Simulation summary

| Formula | Space group | Theory | Magnetic moment per atom [μB per atom] |
|---|---|---|---|
| ZnCoP2O7 | P-1 | r2SCAN+U | 0.00 |